First-principles data

Ca7SnGe2N2 (Cmmm, No. 65) was studied in r2SCAN, where its EFG tensor eigenvalue Vzz for Sn equals -2.52 ×10²¹ V/m², its quadrupole asymmetry parameter for tin equals 0.33, its EFG tensor eigenvalue Vzz for Ge equals -15.5 ×10²¹ V/m², its quadrupole asymmetry parameter for germanium equals 0.82, its absolute value of the nuclear quadrupole coupling constant of germanium equals 73.3 MHz and its highest nuclear quadrupole resonance frequency of germanium equals 11.5 MHz.
Within r2SCAN, V2FeNi (P4/mmm) is found to have an EFG tensor eigenvalue Vzz for V of -0.53 ×10²¹ V/m², a quadrupole asymmetry parameter for vanadium of 0.57, an absolute value of the nuclear quadrupole coupling constant of vanadium of 0.672 MHz, a highest nuclear quadrupole resonance frequency of vanadium of 0.139 MHz, an EFG tensor eigenvalue Vzz for Fe of -0.89 ×10²¹ V/m² and a quadrupole asymmetry parameter for iron of 0.00.
LaNi2Cu (R-3m, No. 166) was studied in r2SCAN, where its EFG tensor eigenvalue Vzz for Ni equals 4.71 ×10²¹ V/m², its quadrupole asymmetry parameter for nickel equals 0.82, its absolute value of the nuclear quadrupole coupling constant of nickel equals 18.4 MHz and its highest nuclear quadrupole resonance frequency of nickel equals 10.2 MHz.
Bi2NiCrO6 (P21/c) was studied in r2SCAN+U, where its EFG tensor eigenvalue Vzz for Bi equals -14.5 ×10²¹ V/m², its quadrupole asymmetry parameter for bismuth equals 0.41, its absolute value of the nuclear quadrupole coupling constant of bismuth equals 148 MHz, its highest nuclear quadrupole resonance frequency of bismuth equals 24.3 MHz, its EFG tensor eigenvalue Vzz for Ni equals -0.96 ×10²¹ V/m² and its quadrupole asymmetry parameter for nickel equals 0.15.
Within r2SCAN, NaBi2RhO6 (R3, No. 146) is found to have an EFG tensor eigenvalue Vzz for Na of 0.44 ×10²¹ V/m², a quadrupole asymmetry parameter for sodium of 0.00, an absolute value of the nuclear quadrupole coupling constant of sodium of 1.10 MHz, a highest nuclear quadrupole resonance frequency of sodium of 0.548 MHz, an EFG tensor eigenvalue Vzz for Rh of 0.75 ×10²¹ V/m² and a quadrupole asymmetry parameter for rhodium of 0.00.
Within r2SCAN+rVV10, C14H12ClCuN2O4 (C2/c) is found to have an EFG tensor eigenvalue Vzz for N of -6.63 ×10²¹ V/m², a quadrupole asymmetry parameter for nitrogen of 0.29, an absolute value of the nuclear quadrupole coupling constant of nitrogen of 3.28 MHz, a highest nuclear quadrupole resonance frequency of nitrogen of 2.70 MHz, an EFG tensor eigenvalue Vzz for Cu of 17.6 ×10²¹ V/m² and a quadrupole asymmetry parameter for copper of 0.14.
Ca4Al3CrSiBO14 (P1, No. 1) was studied in r2SCAN+U, where its EFG tensor eigenvalue Vzz for B equals -1.10 ×10²¹ V/m², its quadrupole asymmetry parameter for boron equals 0.77, its absolute value of the nuclear quadrupole coupling constant of boron equals 1.08 MHz and its highest nuclear quadrupole resonance frequency of boron equals 0.589 MHz.
Within r2SCAN, Fe2RhIr (P4/mmm, No. 123) is found to have an EFG tensor eigenvalue Vzz for Fe of 1.64 ×10²¹ V/m², a quadrupole asymmetry parameter for iron of 0.82, an EFG tensor eigenvalue Vzz for Rh of -0.55 ×10²¹ V/m² and a quadrupole asymmetry parameter for rhodium of 0.00.
Within r2SCAN+rVV10, La5PdBi2 (Pnma, No. 62) is found to have an EFG tensor eigenvalue Vzz for Pd of 7.60 ×10²¹ V/m², a quadrupole asymmetry parameter for palladium of 0.81, an absolute value of the nuclear quadrupole coupling constant of palladium of 121 MHz, a highest nuclear quadrupole resonance frequency of palladium of 33.1 MHz, an EFG tensor eigenvalue Vzz for Bi of -14.3 ×10²¹ V/m² and a quadrupole asymmetry parameter for bismuth of 0.22.
Within r2SCAN+U, Cu3Ni(OH)6Br2 (R-3m, No. 166) is found to have an EFG tensor eigenvalue Vzz for Cu of -16.8 ×10²¹ V/m², a quadrupole asymmetry parameter for copper of 0.17, an absolute value of the nuclear quadrupole coupling constant of copper of 89.5 MHz, a highest nuclear quadrupole resonance frequency of copper of 45.0 MHz, an EFG tensor eigenvalue Vzz for Ni of -0.37 ×10²¹ V/m² and a quadrupole asymmetry parameter for nickel of 0.27.
TaPd6Ag (P4/mmm, No. 123) was studied in r2SCAN, where its EFG tensor eigenvalue Vzz for Ta equals -3.95 ×10²¹ V/m², its quadrupole asymmetry parameter for tantalum equals 0.00, its absolute value of the nuclear quadrupole coupling constant of tantalum equals 303 MHz, its highest nuclear quadrupole resonance frequency of tantalum equals 64.8 MHz, its EFG tensor eigenvalue Vzz for Ag equals 1.82 ×10²¹ V/m² and its quadrupole asymmetry parameter for silver equals 0.00.
Within r2SCAN, Cu4Au3Al (Immm) is found to have an EFG tensor eigenvalue Vzz for Al of 0.60 ×10²¹ V/m², a quadrupole asymmetry parameter for aluminum of 0.49, an absolute value of the nuclear quadrupole coupling constant of aluminum of 2.13 MHz and a highest nuclear quadrupole resonance frequency of aluminum of 0.612 MHz.
Fe6Pd12Zn (R-3, No. 148) was studied in r2SCAN, where its EFG tensor eigenvalue Vzz for Fe equals -1.15 ×10²¹ V/m², its quadrupole asymmetry parameter for iron equals 0.40, its EFG tensor eigenvalue Vzz for Zn equals 0.59 ×10²¹ V/m², its quadrupole asymmetry parameter for zinc equals 0.00, its absolute value of the nuclear quadrupole coupling constant of zinc equals 1.74 MHz and its highest nuclear quadrupole resonance frequency of zinc equals 0.522 MHz.
Y6As3TeS2 (C2/m, No. 12) was studied in r2SCAN, where its EFG tensor eigenvalue Vzz for Te equals 3.63 ×10²¹ V/m², its quadrupole asymmetry parameter for tellurium equals 0.52, its EFG tensor eigenvalue Vzz for S equals 0.63 ×10²¹ V/m², its quadrupole asymmetry parameter for sulfur equals 0.53, its absolute value of the nuclear quadrupole coupling constant of sulfur equals 1.06 MHz and its highest nuclear quadrupole resonance frequency of sulfur equals 0.557 MHz.
Within r2SCAN+rVV10, C22H20CuN4O6 (P-1, No. 2) is found to have an EFG tensor eigenvalue Vzz for Cu of -2.13 ×10²¹ V/m², a quadrupole asymmetry parameter for copper of 0.08, an absolute value of the nuclear quadrupole coupling constant of copper of 11.3 MHz and a highest nuclear quadrupole resonance frequency of copper of 5.68 MHz.
Within r2SCAN, Mg8Au2In (C2/m, No. 12) is found to have an EFG tensor eigenvalue Vzz for In of 4.37 ×10²¹ V/m², a quadrupole asymmetry parameter for indium of 0.63, an absolute value of the nuclear quadrupole coupling constant of indium of 81.7 MHz and a highest nuclear quadrupole resonance frequency of indium of 13.2 MHz.